DFT results

With GGA-PBEsol, we obtain for K2CaPbI6 [Fm-3m] a cell volume V (Z = 4) of 1869 Å³ and a volume per atom of 46.72 Å³.
Calculations on Cr2MnSb3 [P-3m1] with SevenNet-0 (machine-learned potential) yield a cell volume V (12 atoms) of 244.7 Å³ and a volume per atom of 20.40 Å³.